a-Ge0.31As0.12Se0.57 / r2SCAN+D3 (remark: a learned potential made the glass) / formation energy per atom (ΔE_f) -0.131 eV atom⁻¹